Computed values

r2SCAN predicts that the scandium selenide Sc8Se (space group P-62m) has a modulus of rigidity (G) of 41.5 GPa, an elastic modulus of 102 GPa, a lateral contraction ratio ν of 0.22, a volumetric mass density of 3.47 g cm⁻³, a bulk modulus −V(∂P/∂V) of 61.5 GPa and a universal anisotropic index of 0.23.

HSE06 predicts that Ga3AlN2SbP (space group Cm) has a formation energy from the elements of -0.11 eV per atom.

r2SCAN with HSE06 band edges predicts that Al on Si's site in 24R-SiC (space group R3m) (site 3a at 0 0 0.71, in the growth that favours it most) (remark: further charges may be stable) has an E_f(q = -1, E_F = E_VBM) of 2.21 eV.

r2SCAN gives Sc2InS4 (space group Fd-3m) a modulus of rigidity (G) of 20.6 GPa, an elastic modulus of 55.3 GPa, a lateral contraction ratio ν of 0.34, a volumetric mass density of 3.49 g cm⁻³, a bulk modulus −V(∂P/∂V) of 58.3 GPa and a universal anisotropic index of 0.05.

r2SCAN gives Sc4CoGa (space group C2/c) a Sc 3d projected DOS at the Fermi level (states/eV per Sc atom) of 0.79, a Co 3d projected DOS at the Fermi level (states/eV per Co atom) of 0.31, a Ga 4s projected DOS at the Fermi level (states/eV per Ga atom) of 0.019 and a Ga 4p projected DOS at the Fermi level (states/eV per Ga atom) of 0.43.

r2SCAN+rVV10 predicts that the radium uranium bromide RaUBr6 (space group Cc) has an energy above the convex hull of 47 meV per atom, an E_coh per atom of 3.97 eV per atom, a volumetric mass density of 5.05 g cm⁻³ and a formation enthalpy with spin-orbit coupling of -1.899 eV per atom.

OFR2 gives KLiSO4 (space group P31c) a computed largest spacing between adjacent energy levels near the Fermi level of 5.345 eV and a computed ε(lowest unoccupied) − ε(highest occupied) of 5.345 eV.

r2SCANh gives Cd3ZnS2Te2 (space group P3m1) a computed band gap of 1.05 eV.

r2SCAN+rVV10 shifted to the HSE06 gap predicts that the cesium beryllium arsenide CsBeAs (space group C2/m) has a long-wavelength refractive index of 2.42, an optical permittivity ε_opt of 5.87, an optical constant n at 589 nm of 2.70, a Δn (long-wavelength limit) of 0.423, a birefringence value (Δn) at λ = 589 nm of 0.681 and a direct absorption onset at α = 1 μm⁻¹ of 2.65 eV.

r2SCAN+rVV10 predicts that Tl2BiSbS4 (space group Imma) has an avg. Bader charge (Tl) of 0.60 e, an avg. Bader charge (Bi) of 1.32 e, an avg. Bader charge (Sb) of 1.24 e and an avg. Bader charge (S) of -0.94 e.

r2SCAN predicts that the lanthanum bismuth fluoride LaBiF6 (space group Amm2) has a bulk modulus −V(∂P/∂V) of 67.7 GPa.

r2SCAN+U shifted to the HSE06 gap predicts that Fe3Al5O12 (space group C2/m) has a principal refractive index at 589 nm (17° from a) of 1.93, a n_b(589 nm) of 1.94 and a n (λ = 589 nm, E at 17° to c) of 1.95.

PBEsol predicts that a neutral Rh vacancy (site 3 of 4) in Ru2Rh9Pt (space group P4/mmm) (48-atom cell) has an electronic DOS in a window of about ±0.4 eV centered on the Fermi energy of 1.238 states/eV per atom.

r2SCAN predicts that the titanium gallium silicide Ti2GaSi3 (space group C2) has a magnetic moment of 0.00 μB per atom.

r2SCAN predicts that the strontium iridium boride SrIr12B6 (space group R-3m) has a formation energy from the elements of -0.27 eV per atom.

r2SCAN gives PdAg intermetallic (space group I41/amd) an avg. Im ε_inter for λ from 800 to 2500 nm of 26.

r2SCAN predicts that the (001) CsBaCaH3S surface (space group P4/nmm) has an E_surf of 0.10 J/m^2.

r2SCAN gives Sr2Ga2TiTa2O10 (space group Imm2) a volumetric mass density of 5.91 g cm⁻³ and an E_coh per atom of 6.22 eV per atom.

r2SCAN gives In7As2Sb5 (space group R3m) (+1.5% [11-20] uniaxial strain) a wavenumber of the lowest-lying optical phonon at the Brillouin zone centre (negative if imaginary) of 21.19 cm^-1.

PBEsol predicts that Ti10ON (space group P-1) (+1% [001] uniaxial strain) has an average volume per atom of 14.6 Å³ per atom.

PBEsol+DMFT predicts that the barium copper oxide Ba2CuO3 (space group Immm) (+2.4% [010] uniaxial strain) has a largest long-lived d-shell local moment in the paramagnetic state of 0.045 Bohr magnetons, a max. d-shell μ_inst of 0.673 Bohr magnetons and an effective mass enhancement of 1.161.

r2SCAN gives the indium gallium nitride InGa3N4 (space group Cm) a frequency ω of the strongest infrared-active mode of 502 cm^-1, an I_IR of the strongest band of 2160 km/mol, an infrared intensity sum of 7436 km/mol and a highest polar longitudinal optical phonon frequency of 715 cm^-1.

r2SCAN predicts that the terbium chromium selenide Tb3CrSe6 (space group Pnnm) has a formation energy from the elements of -1.85 eV per atom.

r2SCAN gives Tl4H3F (space group I4/mmm) (in the K4H3F lattice) a wavenumber of the lowest-lying optical phonon at the Brillouin zone centre (negative if imaginary) of -823.0 cm^-1.